Simulation summary

monazite praseodymium phosphate by r2SCAN -> frequency of the strongest IR mode 1026 1/cm, integrated intensity of the strongest infrared absorption band 865 km/mol, total IR intensity 4588 km/mol, highest polar longitudinal optical phonon frequency 1172 1/cm
Fr4CmO4 [C2/m] by r2SCAN+rVV10 -> V/N 25.8 Å³ per atom
Sr3P6O6N8 [P-3], N interstitial by HSE06 (remark: further charges may be stable) -> E(-/3-) - E_VBM 2.31 eV, E_CBM - E(-/3-) 3.70 eV
SrSn3Se4 [Pm], holes by r2SCAN + spin-orbit coupling (remark: The undoped crystal's own electrons and holes change the coefficient by 10 μV/K or more up to 10¹⁸ per cm³ at 900 K, and the second set's often at heavier doping and lower temperature too. Those values hang on the gap, and on giving electrons and holes the same relaxation time. r2SCAN usually makes a gap too narrow. HSE06 gives these bands a gap of 0.83 eV) -> Seebeck coefficient α for a doping density of 1e+18/cm³ at 600 K 468 μV K⁻¹, Seebeck coefficient α for a doping density of 1e+19/cm³ at 600 K 274 μV K⁻¹, Seebeck coefficient α for a doping density of 1e+20/cm³ at 600 K 108 μV K⁻¹, Seebeck coefficient α for a doping density of 1e+21/cm³ at 600 K 65 μV K⁻¹